We ran DFT-PBEsol on Ni$_{5}$Ru (space group Pmmn, #59) and found that its unit cell volume is 131.0 Å³ and its number of formula units Z is 2.